At the PET-OMAD-S (machine-learned potential) level, Al1 Cu1 (R-3m, rhombohedral) shows an incompressibility of 108 GPa.